AgInZrSe$_{3}$ (space group P2$_{1}$/m, no. 11) by r²SCAN+rVV10 -> energy above hull (E$_{hull}$) 110 meV atom⁻¹, cohesive energy 4.21 eV/atom, volumetric mass density 6.13 g/cm^3
Nd$_{7}$MnBr$_{12}$ (space group R$\bar{3}$, no. 148) by r²SCAN+rVV10 (remark: 4f levels left out) -> energy above hull (E$_{hull}$) 36 meV atom⁻¹, volumetric mass density 4.99 g/cm^3, M$_{tot}$ (excl. 4f) 0.00 μB per formula unit
Ag$_{2}$PdP$_{2}$O$_{7}$ (space group C2/c, no. 15) by DFT (r2SCAN) -> energy above hull (E$_{hull}$) 0.0 meV atom⁻¹, cohesive energy 4.59 eV/atom, volumetric mass density 4.95 g/cm^3
CsTlSnSe$_{3}$ (space group C2/m, no. 12) by r²SCAN+rVV10 -> energy above hull (E$_{hull}$) 5 meV atom⁻¹, cohesive energy 3.24 eV/atom, volumetric mass density 5.47 g/cm^3, DFT+SOC formation energy -0.767 eV/atom